compound; space group; theory; remark; result
monoclinic Hf2W2C3; C2/m, monoclinic; r²SCAN; -; unit cell volume (Z = 2) 177.1 Å³
cubic PbLa3; Pm-3m, cubic; PBEsol; -; "volume of the unit cell 126.9 Å³; number of atoms in the cell 4"
Sc6Sn2N; Fm-3m; r²SCAN; -; "cell volume 723.6 Å³; number of formula units Z 4"
cubic NbAlBa2O6; Fm-3m, cubic; Hartree-Fock; -; conventional cell volume (40 atoms) 512.6 Å³
triclinic Sn2Al2Si2O11; P-1, triclinic; r2SCAN+D3(BJ); -; unit-cell volume (Z = 1) 236.9 Å³
Mg5SeTe4; I-4m2; r²SCAN; -; "volume of the conventional unit cell 643.1 Å³; number of atoms in the cell 20; volume per atom 32.16 Å³"
orthorhombic LaBa2C10O3; Pmmn, orthorhombic; r²SCAN; -; conventional cell volume (Z = 2) 456.6 Å³
tetragonal Bi2Ba4N; I4/mmm, tetragonal; r2SCAN+rVV10; -; "conventional cell volume 522.5 Å³; number of formula units Z 2"
tetragonal Au4Rb6BrCl; I4/mmm, tetragonal; r²SCAN; -; unit cell volume (24 atoms) 815.2 Å³
tetragonal CuO; P4_2/mmc, tetragonal; PET-MAD-S 1.6 (machine-learned potential); -; cell volume (Z = 2) 42.71 Å³
cubic CdKF3; -; MACE-MPA-0 (machine-learned potential); -; unit cell volume (Z = 1) 90.06 Å³
SrY2S3; P-3m1; PBEsol; -; conventional cell volume (Z = 1) 132.2 Å³
monoclinic GeSi2O6; C2/c, monoclinic; rigid-ion Morse (force field); -; "cell volume V 395.9 Å³; number of atoms in the cell 36; volume per atom 11.00 Å³"
La3Ti2N6; I4/mmm; r²SCAN; -; "unit cell volume 320.1 Å³; number of atoms in the cell 22"
stannite-type CdCu2SiTe4; -; r²SCAN; -; unit cell volume (16 atoms) 448.0 Å³
hexagonal Pt2Li3BC; P-6m2, hexagonal; r2SCAN+rVV10; -; "unit cell volume (Z = 1) 76.16 Å³; volume per atom 10.88 Å³"
orthorhombic Nb2Ta3Si4C; Imm2, orthorhombic; optB88-vdW; -; "unit cell volume 317.9 Å³; number of atoms in the cell 20"
CdZn2O3; P3m1; MACE-MPA-0 (machine-learned potential); -; "cell volume 165.9 Å³; number of formula units Z 2"
monoclinic GdO2H; P2_1/m, monoclinic; r²SCAN; -; "volume of the unit cell 92.80 Å³; number of formula units Z 2; volume per atom 11.60 Å³"
rhombohedral In2TeSe; R3m, rhombohedral; r2SCAN+D3(BJ); -; cell volume V (hexagonal axes, 12 atoms) 391.2 Å³
HfSnO4; P-4m2; PBE; -; cell volume (6 atoms) 70.40 Å³
anti-CdI2-type Ti2O; P-3m1; r²SCAN; -; "volume of the unit cell (Z = 1) 36.30 Å³; volume per atom 12.10 Å³"
rhombohedral Cd4CsAs3; R-3m, rhombohedral; r²SCAN; -; unit cell volume (hexagonal axes, Z = 3) 680.2 Å³
monoclinic SnTa2TiS8; P2/m, monoclinic; HSE06+D3(BJ); -; "volume of the conventional unit cell 231.0 Å³; number of atoms in the cell 12"
tetragonal Al2NiRh4Cr; P4/mmm, tetragonal; r²SCAN; doubtful; "unit cell volume 105.6 Å³; number of formula units Z 1"
monoclinic V2KSbO8; C2/m, monoclinic; r²SCAN; -; unit cell volume (Z = 2) 381.4 Å³
orthorhombic Ga2Ru; Fddd, orthorhombic; MS2; -; unit cell volume (24 atoms) 332.9 Å³
Pb2Sn2SSe3; Pmm2; BEEF-vdW; -; "conventional cell volume 236.0 Å³; number of formula units Z 1"
tetragonal PbPd2La2; P4/mbm, tetragonal; r²SCAN; -; "unit-cell volume 253.0 Å³; number of formula units Z 2; volume per atom 25.30 Å³"
trigonal AlIn3N4; P3m1, trigonal; GFN1-xTB (tight binding); -; cell volume V (8 atoms) 129.0 Å³
cubic AlCoPtTi; F-43m, cubic; PBEsol; not the ground state; "cell volume 218.2 Å³; number of atoms in the cell 16; volume per atom 13.64 Å³"
monoclinic MoCuO3F2; P2_1/m, monoclinic; r2SCAN+U; -; "cell volume 177.4 Å³; number of formula units Z 2"